[r²SCAN+rVV10] monoclinic LiSrYSe3 (C2/m): E(VB) − E(VB−1) = 0.14 eV
[r2SCAN] KPaUO6 (Imma): E(VB) − E(VB−1) = 0.06 eV
[r2SCAN] tetragonal Sr4HgF10 (I4/m): E(VB) − E(VB−1) = 0.00 eV
[r²SCAN+rVV10] CsRbGa2Br8 (R-3): E(VB) − E(VB−1) = 0.00 eV
[r²SCAN+rVV10] Er2GeCl2 (P-3m1): E(VB) − E(VB−1) = 0.00 eV
[r2SCAN] TiSb(PO4)3 (R3c): E(VB) − E(VB−1) = 0.10 eV
[r2SCAN] orthorhombic BaAg2Nb2O7 (Imm2): E(VB) − E(VB−1) = 0.20 eV
[r2SCAN] K2AgAsO4 (I-4): E(VB) − E(VB−1) = 0.76 eV